DFT (r2SCAN) predicts that Sm3IrO7 (space group Pm) has a density of 8.39 g/cm³.

r2SCAN+rVV10 gives LaPdBi2 (space group P4/nmm) a density of 10.2 g/cm³.

r2SCAN+D3(BJ) predicts that TaWZr2S8 (space group P3m1, No. 156) has a density of 5.423 g/cm³, a mean distance to the nearest neighbour of 2.503 Å, a lattice constant a of 3.394 Å, a lattice constant c of 24.67 Å and a mean distance from the Zr site to its 6 nearest neighbours of 2.535 Å.

hybrid DFT (HSE06) predicts that ZrGeO4 (space group C2/m, No. 12) has a density of 4.871 g/cm³, a mean distance to the nearest neighbour of 1.833 Å, a lattice constant a of 12.13 Å, a lattice constant b of 3.860 Å, a lattice constant c of 7.146 Å and a β of the conventional cell of 111.8 °.

r2SCAN+rVV10 predicts that a-Sb44S56 (remark: a learned potential made the glass) has a density of 4.204 g/cm³, a Young's modulus of 19.952 GPa, a mean coordination of 2.530, a mean bond length of 2.531 Å and a formation energy of -0.181 eV/atom.

rev-vdW-DF2 predicts that Mg2Ga2Se4S (space group P-3m1, No. 164) has a density of 4.31 g/cm³ and an energy above competing phases of 24 meV/atom.

DFT (r2SCAN) predicts that Ca4N2HCl (space group R-3m, No. 166) has a density of 2.675 g/cm³, a mean distance to the nearest neighbour of 2.514 Å, a lattice constant a of 3.605 Å, a lattice constant c of 37.19 Å and a mean distance from the Ca site to its first shell of neighbours of 2.500 Å.

r2SCAN+rVV10 predicts that amorphous 84La2O3·16Al2O3 (remark: a learned potential made the glass) has a density of 5.833 g/cm³, a Young's modulus of 81.788 GPa, a mean coordination of the cations of 6.058, a mean bond length of 2.390 Å and a formation energy of -3.602 eV/atom.